First-principles data

- silver gallium telluride AgGa₃Te₅ in P2₁3: r2SCAN+rVV10 cell volume per atom 31 Å3/atom
- cesium copper telluride CsCuTe in C2/m: r2SCAN+rVV10 size of the Cu NMR quadrupolar coupling C_Q 48.8 MHz, highest Cu NQR frequency 24.5 MHz, electric field gradient V_zz at Te -14.4 ×10²¹ V/m², electric field gradient asymmetry η at the tellurium nucleus 0.67
- potassium calcium uranium oxide K₄CaU₃O₁₂ in Im3̄m, electrons as charge carriers: r2SCAN+SOC (remark: The undoped crystal's own electrons and holes change the coefficient by 10 μV/K or more up to 10¹⁸ per cm³ at 900 K, and the second set's often at heavier doping and lower temperature too. Those values hang on the gap, and on giving electrons and holes the same relaxation time. r2SCAN usually makes a gap too narrow; The electrons are so heavy that they may hop rather than move in bands, which the calculation assumes) Seebeck coefficient at 900 K and a carrier concentration of 1e+18 cm⁻³ -883 uV/K, Seebeck coefficient at 900 K and a carrier concentration of 1e+19 cm⁻³ -700 uV/K, Seebeck coefficient at 900 K and a carrier concentration of 1e+20 cm⁻³ -502 uV/K, Seebeck coefficient at 900 K and a carrier concentration of 1e+21 cm⁻³ -306 uV/K
- Mg-Pt-Au compound Mg₄Pt₂Au in R3̄m: r2SCAN interband imaginary permittivity ε″ at 3 eV 8.7, interband imaginary permittivity ε″ at 5 eV 3.6
- Mn-Fe compound Mn₉Fe in P4/mmm: r2SCAN cell volume per atom 14 Å3/atom
- Na3Mg2F7 in I4/mmm: r2SCAN effective mass of conduction electrons within the a–b plane 0.57 m0, electron m* (∥ c) 0.59 m0
- Sr2PdPt3Sb4 in P-4m2: r2SCAN bare intraband plasma frequency ħω_p 4.06 eV, lowest of the three principal unscreened plasma energies 3.01 eV, ħω of the lowest plasmon 13.65 eV, −ε′/ε″ (633 nm) 0.48, opaque-surface solar absorptance α_sol 42 %, visible transmittance T_vis at a film thickness of 10 nm 46 %
- wolframite-type InVO4 in P2/c, interstitial V: r2SCAN with HSE06 band edges (remark: further charges may be stable) zero-phonon line for hole capture in charge state +4 1.76 eV, lattice reorganization energy λ (h⁺ capture, initial q = +4) 0.87 eV, average phonon energy for hole capture in charge state +4 60 meV, full width at half maximum of the emission band at 300 K for hole capture at charge +4 0.59 eV
- lanthanum sulfide La₅S₇ in C2/m: r2SCAN+rVV10 ρλ figure of merit along the worst transport axis 266 ×10⁻¹⁶ Ω m²
- aluminum tungsten nitride Al₂WN₄ in Cmmm: r2SCAN enthalpy of formation -0.8 eV per atom
- SnAs4S7 in P21/m: r2SCAN band gap E_g neglecting spin-orbit coupling (r2SCAN) 0.16 eV
- tetragonal niobium phosphide (001)/cubic zinc selenide (110) interface: r2SCAN+rVV10 shortest nearest-neighbour distance across the interface 2.61 Å
- Cr-Ir compound CrIr₃ in Pm3̄m, under uniaxial strain of +2% in the [111] direction: PBEsol (remark: without LO-TO splitting) highest-frequency Γ mode without LO–TO splitting 194 cm^-1
- AgAu6Zn5 in Cmmm: r2SCAN CIELAB lightness 86, CIELAB a* 8, color parameter b* 3, CIELAB chroma C* 9
- Fe-Bi compound FeBi₂ in I4/mcm: r2SCAN highest spin moment in any atom-centred sphere 2.98 μ_B
- IBr3 in P-1: HSE06+D3 cell volume per atom 39 Å3/atom
- SrMg10Pd2 in Fmmm: r2SCAN Sr 4d partial density of states at the Fermi level per eV per Sr atom 1.29, Pd 4d partial density of states at the Fermi level per eV per Pd atom 0.13
- barium calcium telluride Ba₃CaTe₄ in P2/c: r2SCAN+rVV10 energy above the convex hull 31 meV/atom, cohesive energy 4.40 eV per atom, mass per unit volume 4.95 g/cm3, formation enthalpy with spin-orbit coupling -2.029 eV per atom
- magnesium beryllium selenide MgBeSe₂ in I4̄2d, point defect V_Be: r2SCAN with HSE06 band edges (-1/-2) defect level above the top of the valence band 1.88 eV, (-1/-2) defect level below the bottom of the conduction band 1.77 eV
- potassium lithium bismuth chloride KLiBiCl₅ in C2/c: r2SCAN+rVV10 mean K Bader volume 22.5 Å3, mean Li Bader volume 3.7 Å3, mean Bi Bader volume 20.2 Å3, mean Cl Bader volume 36.0 Å3
- Cu3VS2Te2 in Cmm2: DD-RSH-CAM theoretical band gap 1.4 eV
- Ca-Pd-Pt compound Ca₈Pd₂Pt in Cm: r2SCAN cell volume per atom 31 Å3/atom
- Sn₄SiGe₃ in Pmm2: PBEsol cell volume per atom 28 Å3/atom
- Ca2Pd3AuAl4 in P-4m2: r2SCAN B_0 92 GPa